Simulation summary

1. C in Fd-3m: PBE+D3 ν$_{TO}$(Γ) 1306 cm^-1, zone-center LO phonon frequency 1306 cm^-1 [measured: zone-centre TO phonon = 1331 cm⁻¹ (diamond, degenerate with LO, Raman), zone-centre LO phonon = 39.9 THz, or 1330 cm⁻¹ (diamond, 300 K, degenerate TO/LO mode, Raman spectroscopy)]